DFT results

According to HSE, rhombohedral HgGeSb2 (No. 166) has a heat of formation of 0.17 eV/atom.
At the MACE-MPA-0 (machine-learned potential) level, tetragonal ZrCuSiP (No. 129) shows a heat of formation of -0.73 eV/atom.
According to r²SCAN, orthorhombic Mn2CoRu5 (No. 25) has a heat of formation of 0.05 eV/atom.
At the r²SCAN level, hexagonal Gd2Co7B3 (No. 191) shows a heat of formation of -0.29 eV/atom.
According to BLYP, Zn2Al3 (R-3m) has a heat of formation of -0.05 eV/atom.
According to r²SCAN, half-Heusler LaPtBi (F-43m) has a heat of formation of -1.17 eV/atom.
According to PET-OMATPES (a learned potential that was trained on r2SCAN), at its own relaxed structure and not DFT's, pseudowollastonite-type SrSiO3 has a heat of formation of -3.25 eV/atom. Experiment gives SrSiO3 (C2/c) a formation enthalpy of -1633.9 kJ/mol (298 K).
At the r2SCAN+rVV10 level, cubic Ca6HfO8 (No. 225) shows a heat of formation of -3.41 eV/atom.
According to HSE, hexagonal NiSn (No. 194) (remark: doubtful: it includes the strain energy of another functional's geometry) has a heat of formation of -0.27 eV/atom. Experiment gives NiSn (phase not stated) a formation enthalpy of -62.7 kJ/mol (298 K).
At the r²SCAN level, Ta3In2C2 (R-3m) shows a heat of formation of -0.45 eV/atom.
At the r²SCAN level, RbThF5 (C2/c) shows a heat of formation of -4.09 eV/atom.
According to SevenNet-0 (machine-learned potential), tetragonal YCu2O4 (No. 88) has a heat of formation of -1.70 eV/atom.